Simulation summary

| Crystal | Symmetry | Case | Functional | Remark | Result |
|---|---|---|---|---|---|
| WAs (tungsten arsenide) | Pnma, #62 | - | LDA | doubtful: it includes the strain energy of another functional's geometry | formation energy from the elements 0.0 eV/atom |
| monazite-type BiAsO₄ | - | hole transport | HSE06 + spin-orbit coupling | - | highest power factor normalised by the relaxation time at 300 K 18 ×10¹⁰ W/(m K² s); highest power factor normalised by the relaxation time at 600 K 21 ×10¹⁰ W/(m K² s); highest power factor normalised by the relaxation time at 900 K 22 ×10¹⁰ W/(m K² s) |
| CsKTcO₄ (cesium potassium technetium oxide) | P2₁/m, #11 | - | r2SCAN | - | distance to the convex hull 32 meV/atom; cohesive energy (E_coh) 4.56 eV/atom; ρ_calc 3.53 g/cm^3 |
| (010)-oriented C₁₀H₁₂Br₄N₂Pb surface | C2/m, #12 | outermost layer a half-occupied layer of Br, subsurface 4 H | r²SCAN+rVV10 | - | shift of the outer Br atoms toward the vacuum, relative to the slab midplane -0.29 Å |
| YSc3O6 | Ia-3 | - | HSE06 | - | calculated band gap Eg 5.4 eV |
| Ti6TaBi | Amm2 | - | r2SCAN | - | Ta-site Vzz -12.3 ×10²¹ V/m²; asymmetry parameter of the electric field gradient at Ta 0.13; absolute value of eQV_zz/h at the tantalum nucleus 944 MHz; highest zero-field quadrupole resonance frequency of the Ta nuclei 202 MHz; Bi-site Vzz -7.93 ×10²¹ V/m²; asymmetry parameter of the electric field gradient at Bi 0.87 |
| Sr₂HFBr₂ | P-4m2, #115 | - | MS2 | doubtful | mh* (harmonic average over directions) 1.490 m0 |
| Ba3CaLa2Te6 | C2/m | - | r²SCAN+rVV10 | - | elastic tensor component C11 70.8 GPa; elastic tensor component C12 21.5 GPa; elastic tensor component C13 33.2 GPa; elastic tensor component C22 70.9 GPa; elastic tensor component C23 33.2 GPa; elastic tensor component C33 62.9 GPa |
| intermetallic Ta₁₁Ru | C2/m, #12 | neutral Oᵢ, 24-atom host supercell, Ta-rich regime | PBEsol | - | E_f -3.6 eV |
| KCdCl₃ (potassium cadmium chloride) | Pnma, #62 | electrons as charge carriers | r²SCAN + spin-orbit coupling | - | S at carrier concentration 1e+18 cm⁻³ and T = 900 K -534 uV/K; S at carrier concentration 1e+19 cm⁻³ and T = 900 K -337 uV/K; S at carrier concentration 1e+20 cm⁻³ and T = 900 K -155 uV/K |
| Pt₄Y₂GeSi₃ | P-4m2, #115 | - | r2SCAN | - | Y-site Vzz 2.71 ×10²¹ V/m²; asymmetry parameter of the electric field gradient at Y 0.21; Ge-site Vzz -6.27 ×10²¹ V/m²; asymmetry parameter of the electric field gradient at Ge 0.00; absolute value of eQV_zz/h at the germanium nucleus 29.7 MHz; highest zero-field quadrupole resonance frequency of the Ge nuclei 4.95 MHz |
| (10-10)-oriented intermetallic ZrTa₂ surface | P6₃/mmc, #194 | 4.8 Å thick | HISS | doubtful: it includes the strain energy of another functional's geometry | surface energy γ 2.1 J/m² |